Ba1 Mn1 O6 Te1 [P312] was studied in r2SCAN+U and HSE06, where its highest polar longitudinal frequency equals 716 cm-1.